DFT results

r²SCAN gives monoclinic CsLa(SeO3)2 (C2/c, monoclinic) an electrons per atom (filled shells, Cs 5p) of 6.0, a band centre from the valence band top (filled shells, Cs 5p) of -6.23 eV, an electrons per atom (filled shells, La 5d) of 1.1, a band centre from the valence band top (filled shells, La 5d) of -3.04 eV, an electrons per atom (filled shells, La 4f) of 0.2 and a band centre from the valence band top (filled shells, La 4f) of -1.92 eV.
r²SCAN+rVV10 predicts that C18H24N6O6S2 (P-1) has an electrons per atom (filled shells, C 2p) of 2.7, a band centre from the valence band top (filled shells, C 2p) of -4.59 eV, an electrons per atom (filled shells, H 1s) of 0.6, a band centre from the valence band top (filled shells, H 1s) of -6.64 eV, an electrons per atom (filled shells, O 2p) of 4.9 and a band centre from the valence band top (filled shells, O 2p) of -3.46 eV.
r²SCAN predicts that triclinic K2U3O8(SeO3)2 (P-1, triclinic) has an electrons per atom (filled shells, Se 4p) of 2.1, a band centre from the valence band top (filled shells, Se 4p) of -4.95 eV, an electrons per atom (filled shells, O 2p) of 4.6 and a band centre from the valence band top (filled shells, O 2p) of -2.48 eV.
r²SCAN+U gives MgNiAs2O7 (P21/c) an electrons per atom (filled shells, O 2p) of 5.1 and a band centre from the valence band top (filled shells, O 2p) of -2.75 eV.
r²SCAN predicts that trigonal RbCd2F6 (P-31m, trigonal) has an electrons per atom (filled shells, Rb 4p) of 6.0, a band centre from the Fermi level (filled shells, Rb 4p) of -6.88 eV, an electrons per atom (filled shells, Cd 4d) of 9.8, a band centre from the Fermi level (filled shells, Cd 4d) of -5.26 eV, an electrons per atom (filled shells, F 2p) of 5.7 and a band centre from the Fermi level (filled shells, F 2p) of -1.68 eV.
r²SCAN+rVV10 gives monoclinic Y2NBr3 (C2/m, monoclinic) an electrons per atom (filled shells, Y 4d) of 1.6, a band centre from the valence band top (filled shells, Y 4d) of -2.30 eV, an electrons per atom (filled shells, N 2p) of 4.1, a band centre from the valence band top (filled shells, N 2p) of -0.99 eV, an electrons per atom (filled shells, Br 4p) of 5.4 and a band centre from the valence band top (filled shells, Br 4p) of -2.58 eV.
r²SCAN+rVV10 predicts that monoclinic C3H6ClN3 (P21/c, monoclinic) has an electrons per atom (filled shells, C 2p) of 2.7, a band centre from the valence band top (filled shells, C 2p) of -4.93 eV, an electrons per atom (filled shells, H 1s) of 0.6, a band centre from the valence band top (filled shells, H 1s) of -6.69 eV, an electrons per atom (filled shells, N 2p) of 3.5 and a band centre from the valence band top (filled shells, N 2p) of -5.43 eV.
r²SCAN gives cubic PtZnIn (F-43m, cubic) an electrons per atom (filled shells, In 5p) of 2.3 and a band centre from the Fermi level (filled shells, In 5p) of -3.45 eV.
r²SCAN predicts that A15 Ti3Hg has an electrons per atom (filled shells, Ti 3d) of 3.0, a band centre from the Fermi level (filled shells, Ti 3d) of -1.12 eV, an electrons per atom (filled shells, Hg 5d) of 9.8 and a band centre from the Fermi level (filled shells, Hg 5d) of -8.04 eV.
r²SCAN predicts that Mg9In2Al (P4/mmm) has an electrons per atom (filled shells, In 5s) of 1.7, a band centre from the Fermi level (filled shells, In 5s) of -5.61 eV, an electrons per atom (filled shells, In 5p) of 3.5, a band centre from the Fermi level (filled shells, In 5p) of -2.51 eV, an electrons per atom (filled shells, Al 3p) of 3.5 and a band centre from the Fermi level (filled shells, Al 3p) of -2.42 eV.
r²SCAN predicts that monoclinic Ba3Ag3Sn8 (C2/m, monoclinic) has an electrons per atom (filled shells, Ba 5p) of 6.0, a band centre from the Fermi level (filled shells, Ba 5p) of -14.05 eV, an electrons per atom (filled shells, Ag 4d) of 9.8, a band centre from the Fermi level (filled shells, Ag 4d) of -4.94 eV, an electrons per atom (filled shells, Sn 5s) of 1.6 and a band centre from the Fermi level (filled shells, Sn 5s) of -7.14 eV.
r²SCAN gives monoclinic Y2PdPt (P21/m, monoclinic) an electrons per atom (filled shells, Y 4d) of 1.9, a band centre from the Fermi level (filled shells, Y 4d) of -2.50 eV, an electrons per atom (filled shells, Pd 4d) of 9.3, a band centre from the Fermi level (filled shells, Pd 4d) of -3.33 eV, an electrons per atom (filled shells, Pt 5d) of 9.0 and a band centre from the Fermi level (filled shells, Pt 5d) of -3.52 eV.
r²SCAN gives tetragonal Hf5MnSn2 (I4/mcm, tetragonal) an electrons per atom (filled shells, Sn 5p) of 3.1 and a band centre from the Fermi level (filled shells, Sn 5p) of -2.98 eV.
r²SCAN gives trigonal WMoCr (P3m1, trigonal) an electrons per atom (filled shells, W 5d) of 4.8, a band centre from the Fermi level (filled shells, W 5d) of -3.07 eV, an electrons per atom (filled shells, Mo 4d) of 5.2, a band centre from the Fermi level (filled shells, Mo 4d) of -3.10 eV, an electrons per atom (filled shells, Cr 3d) of 5.1 and a band centre from the Fermi level (filled shells, Cr 3d) of -2.27 eV.
r²SCAN gives trigonal HfTi3Sn2C2 (P3m1, trigonal) an electrons per atom (filled shells, Hf 5d) of 3.1, an electrons per atom (filled shells, Ti 3d) of 2.8, a band centre from the Fermi level (filled shells, Ti 3d) of -2.58 eV, an electrons per atom (filled shells, Sn 5s) of 1.4, a band centre from the Fermi level (filled shells, Sn 5s) of -7.82 eV and an electrons per atom (filled shells, Sn 5p) of 2.8.
r²SCAN+rVV10 gives triclinic CsIn2ZrCl8 (P-1, triclinic) an electrons per atom (filled shells, Cs 5p) of 6.0, a band centre from the Fermi level (filled shells, Cs 5p) of -8.59 eV, an electrons per atom (filled shells, In 5s) of 1.4, a band centre from the Fermi level (filled shells, In 5s) of -4.48 eV, an electrons per atom (filled shells, In 5p) of 1.2 and an electrons per atom (filled shells, Zr 4d) of 2.4.